Calculated properties

| Crystal | Symmetry | Theory | Result |
|---|---|---|---|
| triclinic LaYO₄ | P1, #1 | HSE06 | conventional cell volume (Z = 2) 169.8 Å³ |
| tetragonal Mn₂IrCo₂NiGa₂ | P4̄m2, #115 | PBEsol | conventional cell volume (8 atoms) 96.05 Å³ |
| rhombohedral CaSmAlSiO₆ | R3, #146 | r²SCAN | unit cell volume (hexagonal axes) 293.1 Å³; number of formula units Z 3; volume per atom 9.770 Å³ |
| tetragonal LaTiAl₂O₆ | P4/mmm, #123 | r²SCAN | conventional cell volume 100.6 Å³; number of formula units Z 1 |
| tetragonal SrSnP | P4/nmm, #129 | SevenNet-l3i5 (machine-learned potential) | volume of the unit cell 174.5 Å³; number of atoms in the cell 6; volume per atom 29.09 Å³ |
| tetragonal WRu | P4/mmm, #123 | PBE | volume of the conventional unit cell 29.98 Å³; number of atoms in the cell 2 |
| orthorhombic ZrAuCu₂ | Pmm2, #25 | WC | unit-cell volume (4 atoms) 61.99 Å³; volume per atom 15.50 Å³ |
| hexagonal YNbSe₂Te₂ | P6̄m2, #187 | PBE+D3(BJ) | volume of the conventional unit cell 152.7 Å³; number of atoms in the cell 6 |